Calculated properties

spinel HgAl₂S₄ / DFT-r2SCAN / average self-force constant of Hg 87 N/m / average self-force constant of Al 132 N/m / average self-force constant of S 150 N/m
RhAsS in Pca2₁ / DFT-r2SCAN / average self-force constant of Rh 278 N/m / average self-force constant of As 239 N/m / average self-force constant of S 205 N/m
Ca₂HfO₄ in Pbam / DFT-r2SCAN / average self-force constant of Ca 153 N/m / average self-force constant of Hf 356 N/m / average self-force constant of O 176 N/m
LaTi₃O₇ in P2₁/m / r²SCAN+U / average self-force constant of La 150 N/m / average self-force constant of Ti 316 N/m / average self-force constant of O 189 N/m
Ba2YCr3O7 in Pmmm / r²SCAN+U / average self-force constant of Ba 114 N/m / average self-force constant of Y 165 N/m / average self-force constant of Cr 277 N/m / average self-force constant of O 164 N/m
hexagonal iron germanide in P6/mmm / DFT-r2SCAN / average self-force constant of Fe 169 N/m / average self-force constant of Ge 126 N/m
Mn₂IrS₄ in P4₁22 / DFT-r2SCAN / average self-force constant of Mn 120 N/m / average self-force constant of Ir 301 N/m / average self-force constant of S 157 N/m
Nb₄GaC₃ in P6₃/mmc / DFT-r2SCAN / average self-force constant of Nb 276 N/m / average self-force constant of Ga 95 N/m / average self-force constant of C 251 N/m
NaTiO(AsO₄) in P2₁/c / DFT-r2SCAN / average self-force constant of Na 47 N/m / average self-force constant of Ti 371 N/m / average self-force constant of As 774 N/m / average self-force constant of O 260 N/m
BiInS in C2/m / r²SCAN+rVV10 / average self-force constant of Bi 103 N/m / average self-force constant of In 120 N/m / average self-force constant of S 97 N/m
CsBiO₂ in C2/c / DFT-r2SCAN / average self-force constant of Cs 36 N/m / average self-force constant of Bi 277 N/m / average self-force constant of O 133 N/m
Cs₃Ca₂MgCl₉ in P3̄m1 / r²SCAN+rVV10 / average self-force constant of Cs 23 N/m / average self-force constant of Ca 109 N/m / average self-force constant of Mg 85 N/m / average self-force constant of Cl 53 N/m
GdMoN₃ in C2/c / DFT-r2SCAN / average self-force constant of Gd 166 N/m / average self-force constant of Mo 711 N/m / average self-force constant of N 259 N/m
CdBeTe₂ in Pna2₁ / r²SCAN+rVV10 / average self-force constant of Cd 81 N/m / average self-force constant of Be 95 N/m / average self-force constant of Te 123 N/m
Ti₃Se in Cmcm / DFT-r2SCAN / average self-force constant of Ti 144 N/m / average self-force constant of Se 200 N/m
Mg₂Pt in I4/mcm / DFT-r2SCAN / average self-force constant of Mg 78 N/m / average self-force constant of Pt 136 N/m
CsAuO in I4/mmm / r²SCAN+rVV10 / average self-force constant of Cs 39 N/m / average self-force constant of Au 209 N/m / average self-force constant of O 181 N/m
Ba2LaTaO6 in R-3 / DFT-r2SCAN / average self-force constant of Ba 87 N/m / average self-force constant of La 213 N/m / average self-force constant of Ta 431 N/m / average self-force constant of O 149 N/m
pyrochlore Tm₂Mn₂O₇ / r²SCAN+U / average self-force constant of Tm 228 N/m / average self-force constant of Mn 431 N/m / average self-force constant of O 228 N/m
black arsenic / r²SCAN+rVV10 / average self-force constant of As 144 N/m
SrYAgSe3 in P21/m / r²SCAN+rVV10 / average self-force constant of Ag 67 N/m / average self-force constant of Sr 62 N/m / average self-force constant of Y 119 N/m / average self-force constant of Se 92 N/m
MgCdS2 in I-42d / DFT-r2SCAN / average self-force constant of Mg 112 N/m / average self-force constant of Cd 96 N/m / average self-force constant of S 126 N/m
CaPO₃ in P2₁/c / DFT-r2SCAN / average self-force constant of Ca 128 N/m / average self-force constant of P 924 N/m / average self-force constant of O 316 N/m
Ba₃Al₂N₄ in C2/c / DFT-r2SCAN / average self-force constant of Ba 96 N/m / average self-force constant of Al 293 N/m / average self-force constant of N 169 N/m